DFT results

At the SevenNet-l3i5 (machine-learned potential) level, HfO6S2TiZr2 (space group #5) shows a cell volume of 413.4 Å³ and a number of formula units Z of 2.

According to PET-MAD-S 1.6 (machine-learned potential), AsIn2P (space group #156) has a cell volume (4 atoms) of 108.2 Å³.